Computed values

P63/mcm Zr5Ge3(10-10) on Pnma LaGaO3(100) / r2SCAN+rVV10 / shortest distance across 2.11 Å / interface dipole 0.0428 eV
Ti3AlN(110) on top of BaGeF6(01-12) / r2SCAN+rVV10 / shortest distance across 1.91 Å / interface dipole 0.461 eV
Pm-3m SrMg(110) on P-3m1 CaMg2Sb2(0001) / r2SCAN+rVV10 / shortest distance across 2.94 Å / interface dipole 0.21 eV
P6/mmm ScB2(10-11) on Fd-3m LaNi2(111) / r2SCAN+rVV10 / shortest distance across 2.05 Å / contact potential 0.45 eV
LaPd3(110) on top of BAs(110) / r2SCAN+rVV10 / shortest distance across 2.15 Å / interface dipole -0.849 eV
Fm-3m Co2FeAl(111) on P-3m1 MgBr2(0001) / r2SCAN+rVV10 / shortest distance across 2.58 Å / interface dipole 1.21 eV
Fd-3m LaPt2(111) on P21212 As2SO6(001) / r2SCAN+rVV10 / shortest distance across 2.24 Å
TaP(001) on top of Re(0001) / r2SCAN+rVV10 / shortest distance across 2.67 Å
P63/mmc PtSb(10-10) on R-3m LiCoO2(10-14) / r2SCAN+rVV10 / shortest distance across 2.55 Å / interface dipole 0.09 eV
Ni(100) on top of ScTaO4(010) / r2SCAN+rVV10 / shortest distance across 1.94 Å / interface dipole 1.10 eV
Cu3NbS4(110) on top of GdGaO3(001) / r2SCAN+rVV10 / shortest distance across 1.91 Å
TiN(100) on top of Se(10-10) / r2SCAN+rVV10 / shortest distance across 2.61 Å / interface dipole -1.66 eV
Cu2O(110) on top of cubic GeTe(110), lattice match 2 / r2SCAN+rVV10 / shortest distance across 2.04 Å
Ag(110) on top of SiGe(110) / r2SCAN+rVV10 / shortest distance across 2.47 Å / interface dipole -0.693 eV
Pnma ZrPtGe(100) on F-43m ZnSe(100) / r2SCAN+rVV10 / shortest distance across 2.77 Å / interface dipole -0.32 eV
Hf(10-11) on top of cubic CdSe(110) / r2SCAN+rVV10 / shortest distance across 2.60 Å / interface dipole -0.24 eV